compound	space group	functional	Λ$_{50}$ (r2SCAN+U phonon BTE, 300 K) [nm]	four-phonon scattering fraction for heat-carrying modes at 300 K from the Boltzmann transport equation with r2SCAN+U [%]
La$_{3}$Mo$_{2}$O$_{10}$	P1, No. 1	r2SCAN+U	18.6	5.1